Calculated properties

Crystal; Symmetry; Theory; Result
ScBN2; Pmn21; DFT-LDA; "cell volume V 67.29 Å³; number of formula units Z 2"
V3Rh2Pt; P4/mmm; OFR2; "cell volume V 80.80 Å³; number of atoms in the cell 6; volume per atom 13.47 Å³"